crystal & space group & system & functional & result \\
\hline
Ag$_{9}$BS$_{6}$ & P1, triclinic & electrons in the conduction band & HSE06 with spin–orbit coupling & Seebeck coefficient (1e+18 cm⁻³ doping, 900 K) -428 μV K⁻¹; Seebeck coefficient (1e+19 cm⁻³ doping, 900 K) -238 μV K⁻¹; Seebeck coefficient (1e+20 cm⁻³ doping, 900 K) -88 μV K⁻¹ \\
RhSeF & P3m1, trigonal & hole carriers & HSE06 with spin–orbit coupling & Seebeck coefficient (1e+18 cm⁻³ doping, 900 K) 633 μV K⁻¹; Seebeck coefficient (1e+19 cm⁻³ doping, 900 K) 436 μV K⁻¹; Seebeck coefficient (1e+20 cm⁻³ doping, 900 K) 244 μV K⁻¹; Seebeck coefficient (1e+21 cm⁻³ doping, 900 K) 99 μV K⁻¹ \\
TlSmS$_{2}$ & R-3m, rhombohedral & hole carriers & r2SCAN with spin–orbit coupling & Seebeck coefficient (1e+18 cm⁻³ doping, 900 K) 520 μV K⁻¹; Seebeck coefficient (1e+19 cm⁻³ doping, 900 K) 324 μV K⁻¹; Seebeck coefficient (1e+20 cm⁻³ doping, 900 K) 150 μV K⁻¹ \\
CuAl(SO$_{4}$)$_{2}$ & C2/m, monoclinic & electrons in the conduction band & r2SCAN with spin–orbit coupling & Seebeck coefficient (1e+18 cm⁻³ doping, 900 K) -581 μV K⁻¹; Seebeck coefficient (1e+19 cm⁻³ doping, 900 K) -384 μV K⁻¹; Seebeck coefficient (1e+20 cm⁻³ doping, 900 K) -195 μV K⁻¹; Seebeck coefficient (1e+21 cm⁻³ doping, 900 K) -55 μV K⁻¹ \\